Sr2YNi2GaO7 in Ima2 / HSE06 / calculated least direct gap 3.11 eV
KCu2IBr2 in P21/m / HSE06 / calculated least direct gap 3.30 eV / calculated band gap with spin-orbit coupling 3.21 eV / calculated least direct gap with spin-orbit coupling 3.21 eV
Ba2 O3 Zn1 in C2/c, no. 15 / HSE06 / calculated least direct gap 4.42 eV / calculated band gap with spin-orbit coupling 4.40 eV
SrV2O6 in C2/m / HSE06 / calculated least direct gap 4.16 eV / calculated band gap with spin-orbit coupling 4.00 eV